With PET-OMAD-S (machine-learned potential), we obtain for Mo<sub>2</sub>Nb<sub>3</sub>W<sub>2</sub> (space group #166) a unit cell volume (hexagonal axes, Z = 3) of 341.4 Å³.
Calculations on CaZnF4 (space group I41/a) with DFT-r2SCAN yield a unit-cell volume (Z = 4) of 303.6 Å³ and a volume per atom of 12.65 Å³.
Calculations on CeO<sub>4</sub>Th (space group #123) with DFT-r2SCAN yield a unit cell volume of 84.24 Å³ and a number of formula units Z of 1.
Calculations on zircon-type LuO<sub>4</sub>P with DFT-r2SCAN yield a cell volume V (24 atoms) of 276.5 Å³.
Calculations on NaSe (space group #64) with DFT-PBEsol yield a volume of the unit cell (16 atoms) of 374.1 Å³ and a volume per atom of 23.38 Å³.
With DFT-PBEsol, we obtain for C<sub>2</sub>N<sub>2</sub>NbTa<sub>7</sub> (space group #6) a volume of the unit cell of 161.2 Å³ and a number of formula units Z of 1.
Calculations on ErMn10P2 (space group Immm) with DFT-PBE yield a cell volume V (Z = 2) of 312.5 Å³.
Calculations on ScRhNiCd (space group F-43m) with DFT-PBEsol yield a volume of the conventional unit cell (Z = 4) of 246.5 Å³ and a volume per atom of 15.41 Å³.
With DFT-r2SCAN, we obtain for ScSeTe (space group #8) a unit-cell volume (12 atoms) of 336.3 Å³.
Calculations on cotunnite-type Cl<sub>2</sub>Sn with PBE0 yield a cell volume of 359.5 Å³, a number of atoms in the cell of 12 and a volume per atom of 29.96 Å³.
With DFT-r2SCAN, we obtain for Ba4Cu3ZrO9 (space group Pm-3n) a unit cell volume (Z = 2) of 511.4 Å³ and a volume per atom of 15.04 Å³.
Calculations on NaCuC2 (space group P4/mmm) with DFT-r2SCAN yield a volume of the unit cell (Z = 1) of 68.18 Å³.